| Crystal | Space group | Case | Method | Surface electron affinity χ [eV] |
|---|---|---|---|---|
| UPb2CaO6 (0 1 0) | #14 | terminated by O over O, from the bulk band edges | HSE06 | 3.09 |
| MgSnF6 | R-3 | (11-20) surface, 5.3 Å film | HSE06 | 3.95 |
| Ba7ZrB6O18 (10-11) | #148 | terminated by BO over O, from the bulk band edges | r2SCAN | 1.28 |
| Ca2PbBr6 | C2/m | sheet, 1 layer | LDA | 3.95 |